DFT results

At the r2SCAN+rVV10 level, H2O2Zn (space group P-3m1) shows a net moment per formula unit of 0.00 μB.
According to r2SCAN+rVV10, Al2CaO4 (space group P21/m) has a total spin moment of 0.00 μB per formula unit.
According to r²SCAN, HgMn3S2Se2 (space group R3m) (remark: another spin order may be lower) has a total magnetic moment of 15.00 μB per formula unit.
According to r2SCAN+rVV10, FeTiTe (space group F-43m) has a net magnetic moment per f.u. of 0.00 μB.
According to rev-vdW-DF2, MoS8Sn3 (space group R-3m) (remark: doubtful: differences from other cells or methods may come from unequal k-meshes, smearings or other settings; another spin order may be lower) has a magnetic moment of 1.66 μB/formula unit.
According to r2SCAN+U, BaFe2O12Se4 (space group P2/c) has a net magnetic moment of 0.00 μB per formula unit.
According to r²SCAN, Nb2OSi (space group P4/mmm) has a total spin moment per formula unit of 0.00 μB.
According to r2SCAN+rVV10, Br3GeTl (space group R3m) has a net magnetic moment of 0.00 μB per formula unit.
At the r²SCAN level, Cu2S (space group Cmcm) shows a magnetic moment of 0.00 μB per formula unit.
At the r²SCAN level, Cs2H8Mg3 (space group C2/m) shows a net moment per formula unit of 0.00 μB.
According to r²SCAN, LiNaO4Te (space group Pmc21) has a magnetic moment of 0.00 μB per formula unit.
According to r²SCAN, Al2CuTc (space group Fm-3m) has a total spin moment of 0.00 μB/formula unit.